Simulation summary

Mg6AgGa in I4/mmm, no. 139
functional: GGA-PBEsol
unit cell volume (16 atoms): 325.7 Å³

Mn4ZrTiSe8 in P-1
functional: PET-OMat-S (machine-learned potential)
conventional cell volume (14 atoms): 296.0 Å³

Tl2AuNbO4 in Amm2, no. 38
functional: r²SCAN
cell volume: 264.6 Å³
number of formula units Z: 2

Sr2Mg15Ag2 in R-3m, no. 166
functional: r²SCAN
cell volume (hexagonal axes, 57 atoms): 1410 Å³

FrK4Br5 in Immm, no. 71
functional: PET-MAD-S 1.6+D3(BJ) (machine-learned potential)
volume of the conventional unit cell: 771.7 Å³
number of formula units Z: 2
volume per atom: 38.58 Å³

Ir3InAl2 in P4/mmm, no. 123
functional: SCAN+rVV10
unit cell volume (6 atoms): 84.64 Å³
volume per atom: 14.11 Å³

Ga5P3Te3 in Pc, no. 7
functional: r2SCAN+rVV10
conventional cell volume: 538.6 Å³
number of atoms in the cell: 22
volume per atom: 24.48 Å³

Fe2BP3O12 in P6_3/m, no. 176
functional: GGA-PBEsol
volume of the conventional unit cell: 418.0 Å³
number of formula units Z: 2

MoSe2 in P2_1/m, no. 11
functional: rev-vdW-DF2
cell volume V (12 atoms): 251.4 Å³

Sn2ZnSSe2 in Cmc2_1, no. 36
functional: PET-MAD-S 1.6 (machine-learned potential)
volume of the unit cell (Z = 4): 678.7 Å³
volume per atom: 28.28 Å³

BaRe2O8·H2O in P-1
functional: r²SCAN
unit cell volume: 841.7 Å³
number of formula units Z: 4

Na5CuAs2 in R-3m, no. 166
functional: GAM
unit cell volume (hexagonal axes, 24 atoms): 592.3 Å³

Cs2TlIrCl6 in Fm-3m
functional: DFT-LDA
unit cell volume (Z = 4): 1107 Å³

hexagonal BN
functional: rev-vdW-DF2
volume of the unit cell: 35.72 Å³
number of formula units Z: 2
volume per atom: 8.931 Å³

Ba2PtNi3 in R-3m, no. 166
functional: PET-OMat-S (machine-learned potential)
cell volume (hexagonal axes, 18 atoms): 350.0 Å³

Ba2SH2 in P-3m1
functional: r²SCAN
unit cell volume: 129.4 Å³
number of formula units Z: 1

Hf2TiNbGe2 in P-4m2, no. 115
functional: r²SCAN
unit cell volume (Z = 1): 107.4 Å³

SbTeCl in P3m1
functional: rVV10
volume of the conventional unit cell: 95.28 Å³
number of formula units Z: 1

KCaSb in P4/nmm
functional: GGA-PBEsol
volume of the conventional unit cell (Z = 2): 225.3 Å³

NbIrCo in Cmcm, no. 63
functional: r²SCAN
cell volume (Z = 4): 165.8 Å³
volume per atom: 13.81 Å³

InN in F-43m
functional: r²SCAN
unit-cell volume (Z = 4): 125.0 Å³

ordered Cs1.5Li1.5Sb in R-3m, no. 166
functional: DFT-LDA
unit cell volume (hexagonal axes, 24 atoms): 862.5 Å³

LuAgSSe in I41md
functional: PET-MAD-S 1.6 (machine-learned potential)
unit cell volume: 354.6 Å³
number of atoms in the cell: 16

W2MoN5 in C2/m, no. 12
functional: r²SCAN
volume of the conventional unit cell: 367.4 Å³
number of atoms in the cell: 32